Formula & Symmetry & Method & Result \\
\hline
Cu2ZnSiTe2S2 & Fmm2, No. 42 & r²SCAN+rVV10 & magnetic moment 0.00 μB/formula unit \\
Ca3InP3 & Pnma & r²SCAN+rVV10 & total magnetic moment per formula unit 0.00 μB \\
VMoSe4 & P-6m2, No. 187 & LDA & total magnetic moment 0.00 μB per formula unit \\
KTiCl3 & Pnma, No. 62 & r²SCAN+rVV10 & magnetic moment 0.00 μB/formula unit \\